Calculated properties

high-pressure clinoenstatite (MgSiO3) (C2/c) by r²SCAN → unit cell volume 403.8 Å³, number of atoms in the cell 40
tetragonal ZnCo2Gd3 (P4/mmm) by r²SCAN → volume of the conventional unit cell 125.0 Å³, number of formula units Z 1